Computed values

With r²SCAN+rVV10 with HSE06 band edges, we obtain for a ferroelectric orthorhombic HfO2(100)/orthorhombic ScAlN2(010) [wurtzite (10-10)] heterostructure a valence offset (film less substrate) of -2.39 eV and a conduction offset (film less substrate) of -0.56 eV.

Calculations on Mg2TeSe (Cm, no. 8) with r²SCAN+rVV10 and r²SCAN yield a strongest infrared line of 260 cm-1, a strongest infrared line's intensity of 296 km/mol, a total infrared intensity of 1104 km/mol and a highest polar longitudinal frequency of 322 cm-1.